Zr incorporated on the Hf sublattice (ZrHf) in tetragonal Hf₂Pt₉Sb (space group P4/mmm) (substitution level 1/4) was studied in PBEsol, where its mean density of states in a window of roughly ±0.4 eV centred on E_F equals 0.410 states/eV per atom.
Within LDA, tetragonal SnZn₂HgS₄ (space group P4̄2m) is found to have a mean density of states in a window of roughly ±0.4 eV centred on E_F of 0.099 states/eV per atom.